Simulation summary

r2SCAN+rVV10 gives Ca₄SnSBr₂ (Cccm, no. 66) a net moment m per formula unit of 0.00 μB.

r2SCAN predicts that CrIr2Ag (P4/mmm) has a magnetic moment per formula unit of 0.74 μB.